At the PBEsol level, Ag2HgSiSe4 (I-42m) (+4.5% shear strain between [110] and [001]) shows an energy relative to the unstrained cell of 3.225 meV/atom and a shear stress of 0.913 GPa.